Simulation summary

Q: What does r2SCAN meta-GGA give for CaHf2Zr3N6 (C2/m)?
A: The volume of the conventional unit cell (24 atoms) is 291.8 Å³.

Q: What does r2SCAN meta-GGA give for PtSe2 (P-3m1)?
A: The conventional cell volume is 69.81 Å³ and the number of formula units Z is 1.

Task: estimate the PET-OMat-S (machine-learned potential) result for NbPt2Ta3 (Pmc21).
Answer: conventional cell volume 210.8 Å³, number of formula units Z 2 and volume per atom 17.57 Å³

Q: What does r2SCAN meta-GGA give for MgTa3C4 (R-3m)?
A: The cell volume V (hexagonal axes, 24 atoms) is 271.7 Å³.

Task: estimate the r2SCAN meta-GGA result for AuCu2Sn (P-6m2).
Answer: cell volume (Z = 1) 70.43 Å³ and volume per atom 17.61 Å³

Q: What does SevenNet-0 (machine-learned potential) give for W2GaC (P6_3/mmc)?
A: The volume of the conventional unit cell (8 atoms) is 107.5 Å³ and the volume per atom is 13.43 Å³.

Task: estimate the r²SCAN+rVV10+SOC result for Mg4Pt2PdAu (R-3m).
Answer: cell volume (hexagonal axes, Z = 3) 378.1 Å³

Q: What does r2SCAN meta-GGA give for Tl2Zr3Se6 (C2/m)?
A: The unit cell volume (22 atoms) is 604.6 Å³.

Task: estimate the DFT (PBEsol) result for KNbI5Cl (P1).
Answer: unit cell volume 310.6 Å³ and number of atoms in the cell 8

Q: What does r2SCAN meta-GGA give for Ta4NiBeH (I222)?
A: The unit-cell volume (Z = 2) is 187.0 Å³.

Task: estimate the r2SCAN meta-GGA result for Ta2SiC3 (R3m).
Answer: cell volume V (hexagonal axes) 200.2 Å³, number of formula units Z 3 and volume per atom 11.12 Å³

Task: estimate the r2SCAN meta-GGA result for Hf6CoGa2 (P-62m).
Answer: cell volume 170.7 Å³ and number of atoms in the cell 9

Q: What does r2SCAN meta-GGA give for marcasite-type RuAs2 (Pnnm)?
A: The volume of the unit cell is 101.1 Å³ and the number of formula units Z is 2.

Task: estimate the PET-OMat-S (machine-learned potential) result for BaSn3Pd (I4mm).
Answer: cell volume V (10 atoms) 280.0 Å³ and volume per atom 28.00 Å³

Q: What does GFN1-xTB (tight binding) give for Pd7Pb (Fm-3m)?
A: The cell volume (32 atoms) is 524.4 Å³.

Task: estimate the DFT (PBEsol) result for HfPdAl2 (P4/mmm).
Answer: conventional cell volume (4 atoms) 65.10 Å³ and volume per atom 16.28 Å³